| crystal | space group | theory | remark | result |
|---|---|---|---|---|
| orthorhombic LiBaUN3 | #63 | r²SCAN+rVV10 | - | magnetic moment 0.00 μB per formula unit |
| tetragonal LiCuAl4 | #123 | r²SCAN | - | net moment per formula unit 0.00 μB |
| trigonal Dy6H | #162 | r²SCAN | 4f moments left out; the magnetic order is undecided | net magnetic moment 3.17 μB per formula unit |
| rhombohedral K3Li3P2 | #166 | LAK | - | net magnetic moment 0.00 μB per formula unit |
| L12 FePd3 | - | optB86b-vdW | - | net magnetic moment 4.29 μB per formula unit |
| orthorhombic PtNi5 | #47 | LDA | another spin order may be lower | net moment 3.58 μB/formula unit |
| Ba2ZrRuO6 | P4/mmm | GGA-PBEsol | doubtful; another spin order may be lower | net moment per formula unit 0.70 μB |
| NiPt7N16 | R-3 | r²SCAN | - | total spin moment 0.00 μB/formula unit |
| triclinic Cu2NiV3(PO4)6 | #1 | r²SCAN+U | - | magnetic moment per formula unit 3.00 μB |
| TiMnB3C | Pbam | GGA-PBE | - | total magnetic moment per formula unit 0.00 μB |
| calcite-type aluminium orthoborate | - | PBE0 | - | total spin moment 0.00 μB per formula unit |
| RbBF4 | I41/amd | r²SCAN | - | total magnetic moment 0.00 μB/formula unit |